Computed values

Task: estimate the r²SCAN+rVV10 shifted to the HSE06 gap result for potassium silver scandium chloride (KAg2ScCl6) in R3, rhombohedral.
Answer: refractive index in the long-wavelength limit 1.82, high-frequency dielectric constant 3.32, refractive index at a wavelength of 589 nm 1.86, Δn(λ → ∞) 0.003, birefringence at a wavelength of 589 nm 0.003 and Abbe number 28